Calculated properties

| formula | functional | remark | valence-band edge of Zn0.8125Mg0.1875O above that of Zn0.625Mg0.375O [eV] |
|---|---|---|---|
| Zn₀.₈₁₂₅Mg₀.₁₈₇₅O/Zn₀.₆₂₅Mg₀.₃₇₅O heterojunction grown on ZnO(101̄0) | HSE06 with spin–orbit coupling | this method failed a lab check: barrier for holes | 0.218 |